{"compound": "zinc-blende GaSb", "space_group": "F-43m", "method": "PBE+D3", "unit cell volume [Å³]": 234.5, "number of atoms in the cell": 8}
{"compound": "Zr2GeSiTe8", "space_group": "Pmmm", "method": "r²SCAN", "conventional cell volume [Å³]": 380.1, "number of formula units Z": 1, "volume per atom [Å³]": 31.67}
{"compound": "Y3Ge7", "space_group": "Cmmm", "method": "r²SCAN", "conventional cell volume (Z = 2) [Å³]": 413.8}
{"compound": "Pb5S3Te2", "space_group": "I-4m2", "method": "PBEsol", "unit-cell volume (20 atoms) [Å³]": 677.2}
{"compound": "AuPdSrGe2", "space_group": "F222", "method": "LDA", "volume of the unit cell (20 atoms) [Å³]": 394.2}
{"compound": "InNi4Sb12", "space_group": "Im-3", "method": "r2SCAN+rVV10", "conventional cell volume [Å³]": 783.4, "number of formula units Z": 2}
{"compound": "Cd2Pb3S5", "space_group": "I4/mmm", "method": "r2SCAN+rVV10", "unit cell volume (20 atoms) [Å³]": 478.0}
{"compound": "InB3N4", "space_group": "P3m1", "method": "r²SCAN", "unit-cell volume (Z = 1) [Å³]": 63.67}
{"compound": "Hf2LiN3", "space_group": "C2/m", "method": "PBEsol", "remark": "doubtful: it relaxed to a cell whose proportions differ from the given one's by over 8%", "unit-cell volume (12 atoms) [Å³]": 136.9}
{"compound": "RuAg3Cl6", "space_group": "P-1", "method": "r2SCAN+rVV10", "unit cell volume (10 atoms) [Å³]": 217.0}
{"compound": "ThNH", "space_group": "F-43m", "method": "r2SCAN+rVV10", "volume of the unit cell (Z = 4) [Å³]": 174.1}
{"compound": "beta-Li3N", "space_group": "P63/mmc", "method": "PET-OMat-S (machine-learned potential)", "unit cell volume [Å³]": 69.12, "number of formula units Z": 2, "volume per atom [Å³]": 8.640}